Simulation summary

- ScRu2Ge (P4/mmm): r2SCAN meta-GGA real part of the relative permittivity at 633 nm 9.7, imaginary part of the dielectric constant at a wavelength of 633 nm 13
- monoclinic Mg$_{4}$Ag$_{3}$In$_{2}$ (C2/m, No. 12): r2SCAN meta-GGA real part of the relative permittivity at 633 nm -24, imaginary part of the dielectric constant at a wavelength of 633 nm 18
- Ni3RhPt2 (P4/mmm): r2SCAN meta-GGA real part of the relative permittivity at 633 nm -18, imaginary part of the dielectric constant at a wavelength of 633 nm 26
- ZrGaSi (Cmcm): r2SCAN meta-GGA real part of the relative permittivity at 633 nm 12, imaginary part of the dielectric constant at a wavelength of 633 nm 18
- tetragonal BaMg$_{2}$InGa (I4mm, No. 107): r2SCAN meta-GGA real part of the relative permittivity at 633 nm -5.9, imaginary part of the dielectric constant at a wavelength of 633 nm 20
- Pd5Pt (Cmmm): r2SCAN meta-GGA real part of the relative permittivity at 633 nm -19, imaginary part of the dielectric constant at a wavelength of 633 nm 19
- orthorhombic LaCu$_{2}$Au$_{10}$ (Fmmm, No. 69): r2SCAN meta-GGA real part of the relative permittivity at 633 nm -9.8, imaginary part of the dielectric constant at a wavelength of 633 nm 14
- tetragonal Ca$_{2}$Pt$_{4}$Ge$_{3}$Si (P-4m2, No. 115): r2SCAN meta-GGA real part of the relative permittivity at 633 nm -11, imaginary part of the dielectric constant at a wavelength of 633 nm 13
- Ti2Ni3Sn2 (R3m): r2SCAN meta-GGA real part of the relative permittivity at 633 nm 9.2, imaginary part of the dielectric constant at a wavelength of 633 nm 16
- hexagonal BaRhAl$_{9}$ (P6$_{3}$/mmc, No. 194): r2SCAN meta-GGA real part of the relative permittivity at 633 nm -7.5, imaginary part of the dielectric constant at a wavelength of 633 nm 34
- orthorhombic Ca$_{2}$CuIrN$_{2}$ (Pmmm, No. 47): r2SCAN meta-GGA real part of the relative permittivity at 633 nm 2.0, imaginary part of the dielectric constant at a wavelength of 633 nm 4.0
- tetragonal LaYCuZn (P4mm, No. 99): r2SCAN meta-GGA real part of the relative permittivity at 633 nm -2.0, imaginary part of the dielectric constant at a wavelength of 633 nm 14
- orthorhombic BaIrGa$_{4}$ (Pmma, No. 51): r2SCAN meta-GGA real part of the relative permittivity at 633 nm 4.0, imaginary part of the dielectric constant at a wavelength of 633 nm 18
- orthorhombic NbNi$_{2}$Pd$_{3}$ (Cmmm, No. 65): r2SCAN meta-GGA real part of the relative permittivity at 633 nm 3.0, imaginary part of the dielectric constant at a wavelength of 633 nm 32
- tetragonal Y$_{2}$Ag$_{3}$AuAl$_{4}$ (P-4m2, No. 115): r2SCAN meta-GGA real part of the relative permittivity at 633 nm -5.4, imaginary part of the dielectric constant at a wavelength of 633 nm 7.7
- monoclinic CaZn$_{11}$Ge (C2/m, No. 12): r2SCAN meta-GGA real part of the relative permittivity at 633 nm -24, imaginary part of the dielectric constant at a wavelength of 633 nm 34
- W5RuIr4 (P4/mmm): r2SCAN meta-GGA real part of the relative permittivity at 633 nm 3.9, imaginary part of the dielectric constant at a wavelength of 633 nm 28
- tetragonal TaRu$_{3}$Si$_{2}$ (P4/mmm, No. 123): r2SCAN meta-GGA real part of the relative permittivity at 633 nm 12, imaginary part of the dielectric constant at a wavelength of 633 nm 13
- monoclinic NiIr (C2/m, No. 12): r2SCAN meta-GGA real part of the relative permittivity at 633 nm -27, imaginary part of the dielectric constant at a wavelength of 633 nm 35
- tetragonal La$_{2}$Ir$_{3}$PdGe$_{4}$ (P-4m2, No. 115): r2SCAN meta-GGA real part of the relative permittivity at 633 nm -2.8, imaginary part of the dielectric constant at a wavelength of 633 nm 12
- tetragonal La$_{2}$CuZn$_{4}$Si$_{3}$ (P-4m2, No. 115): r2SCAN meta-GGA real part of the relative permittivity at 633 nm 5.0, imaginary part of the dielectric constant at a wavelength of 633 nm 24
- Mg5NiCu4 (P4/mmm): r2SCAN meta-GGA real part of the relative permittivity at 633 nm -15, imaginary part of the dielectric constant at a wavelength of 633 nm 19